{"formula": "B2 Ta2 W1", "sg": "P4/mbm", "xc": "DFT (r2SCAN)", "degree of current spin polarization (negative when minority-spin dominated) [%]": 0.00, "lowest plasma frequency ωp along any direction [eV]": 3.00, "maximum plasma frequency over all directions [eV]": 3.75, "ρλ product [10⁻¹⁶ Ω m²]": 25.0, "(ρλ)_min (best transport axis) [10⁻¹⁶ Ω m²]": 18.1, "worst-axis ρλ product [10⁻¹⁶ Ω m²]": 30.8}
{"formula": "C3 S1 Ti4", "sg": "P6₃/mmc", "xc": "DFT (r2SCAN)", "degree of current spin polarization (negative when minority-spin dominated) [%]": 0.00, "lowest plasma frequency ωp along any direction [eV]": 2.06, "maximum plasma frequency over all directions [eV]": 2.10, "ρλ product [10⁻¹⁶ Ω m²]": 38.3, "(ρλ)_min (best transport axis) [10⁻¹⁶ Ω m²]": 37.9, "worst-axis ρλ product [10⁻¹⁶ Ω m²]": 39.1}
{"formula": "Co1 Ge3 Ni12", "sg": "P4/mmm", "xc": "DFT (r2SCAN)", "degree of current spin polarization (negative when minority-spin dominated) [%]": 36, "lowest plasma frequency ωp along any direction [eV]": 1.64, "maximum plasma frequency over all directions [eV]": 2.49, "ρλ product [10⁻¹⁶ Ω m²]": 22.6, "(ρλ)_min (best transport axis) [10⁻¹⁶ Ω m²]": 19.0, "worst-axis ρλ product [10⁻¹⁶ Ω m²]": 36.5}
{"formula": "B3 Hf2", "sg": "Cmcm", "xc": "DFT (r2SCAN)", "degree of current spin polarization (negative when minority-spin dominated) [%]": 0.00, "lowest plasma frequency ωp along any direction [eV]": 3.80, "maximum plasma frequency over all directions [eV]": 5.11, "ρλ product [10⁻¹⁶ Ω m²]": 16.9, "(ρλ)_min (best transport axis) [10⁻¹⁶ Ω m²]": 11.7, "worst-axis ρλ product [10⁻¹⁶ Ω m²]": 22.6}
{"formula": "Sn1 Zn3", "sg": "Fm3̄m", "xc": "DFT (r2SCAN)", "degree of current spin polarization (negative when minority-spin dominated) [%]": 0.00, "lowest plasma frequency ωp along any direction [eV]": 11.27, "maximum plasma frequency over all directions [eV]": 11.27, "ρλ product [10⁻¹⁶ Ω m²]": 6.2, "(ρλ)_min (best transport axis) [10⁻¹⁶ Ω m²]": 6.2, "worst-axis ρλ product [10⁻¹⁶ Ω m²]": 6.2}
{"formula": "PaRuGe", "sg": "P21/m", "xc": "DFT (r2SCAN)", "degree of current spin polarization (negative when minority-spin dominated) [%]": 0.00, "lowest plasma frequency ωp along any direction [eV]": 1.84, "maximum plasma frequency over all directions [eV]": 2.77, "ρλ product [10⁻¹⁶ Ω m²]": 23.0, "(ρλ)_min (best transport axis) [10⁻¹⁶ Ω m²]": 14.0, "worst-axis ρλ product [10⁻¹⁶ Ω m²]": 36.0}
{"formula": "Zr2CN", "sg": "R-3m", "xc": "DFT (r2SCAN)", "degree of current spin polarization (negative when minority-spin dominated) [%]": 0.00}
{"formula": "In2 Pt1 Sr1", "sg": "Cmcm", "xc": "DFT (r2SCAN)", "degree of current spin polarization (negative when minority-spin dominated) [%]": 0.00, "lowest plasma frequency ωp along any direction [eV]": 3.39, "maximum plasma frequency over all directions [eV]": 4.86, "ρλ product [10⁻¹⁶ Ω m²]": 19.1, "(ρλ)_min (best transport axis) [10⁻¹⁶ Ω m²]": 15.1, "worst-axis ρλ product [10⁻¹⁶ Ω m²]": 26.6}
{"formula": "Li4SrPt", "sg": "Pmma", "xc": "DFT (r2SCAN)", "degree of current spin polarization (negative when minority-spin dominated) [%]": 0.00, "lowest plasma frequency ωp along any direction [eV]": 3.24, "maximum plasma frequency over all directions [eV]": 4.06, "ρλ product [10⁻¹⁶ Ω m²]": 21.0, "(ρλ)_min (best transport axis) [10⁻¹⁶ Ω m²]": 17.4, "worst-axis ρλ product [10⁻¹⁶ Ω m²]": 25.3}
{"formula": "Hf9Mo4B", "sg": "P63/mmc", "xc": "r2SCAN+rVV10", "degree of current spin polarization (negative when minority-spin dominated) [%]": 0.00, "square root of the Fermi-surface average of v_F² [10⁵ m/s]": 2.29, "lowest plasma frequency ωp along any direction [eV]": 1.71, "ρλ product [10⁻¹⁶ Ω m²]": 31.6, "(ρλ)_min (best transport axis) [10⁻¹⁶ Ω m²]": 21.6, "worst-axis ρλ product [10⁻¹⁶ Ω m²]": 41.1}
{"formula": "Ge3 Ir2", "sg": "R3̄c", "xc": "DFT (r2SCAN)", "degree of current spin polarization (negative when minority-spin dominated) [%]": 0.00, "lowest plasma frequency ωp along any direction [eV]": 2.66, "maximum plasma frequency over all directions [eV]": 3.64, "ρλ product [10⁻¹⁶ Ω m²]": 17.9, "(ρλ)_min (best transport axis) [10⁻¹⁶ Ω m²]": 16.2, "worst-axis ρλ product [10⁻¹⁶ Ω m²]": 22.4}